Computed values

Mg3Zn2O5 [Immm, orthorhombic]
functional: MACE-MPA-0 (machine-learned potential)
volume of the conventional unit cell: 197.4 Å³
number of formula units Z: 2

GeSi3O8 [Cmmm, orthorhombic]
functional: PET-MAD-S 1.6 (machine-learned potential)
volume of the conventional unit cell: 195.9 Å³
number of formula units Z: 2

BaHg8 [C2/m, monoclinic]
functional: DFT-r2SCAN
volume of the conventional unit cell: 510.5 Å³
number of atoms in the cell: 18

Li5PS4Cl2 [Amm2, orthorhombic]
functional: DFT-PBEsol
volume of the conventional unit cell (Z = 2): 433.0 Å³